[PBEsol] hexagonal FeB4 in P6_3/mmc: net moment = 0.42 μB/formula unit
[r²SCAN] tetragonal Ir4Ce2GeSi3 in P-4m2: net moment = 0.00 μB/formula unit
[r²SCAN] monoclinic Sr5C2Te in Cm (remark: the magnetic order is undecided): net moment = 0.6 μB/formula unit
[r²SCAN] Mg2Cd3Se5 in I-4m2: net moment = 0.00 μB/formula unit
[r2SCAN+rVV10] SrInF5 in C2/c: net moment = 0.00 μB/formula unit
[r2SCAN+rVV10] orthorhombic CoSBr in Pmmn: net moment = 0.00 μB/formula unit
[PBEsol] Nb2TiVS8 in Cm (remark: another spin order may be lower): net moment = 0.91 μB/formula unit
[r²SCAN] rhombohedral TaHf3ScC5 in R-3m: net moment = 0.00 μB/formula unit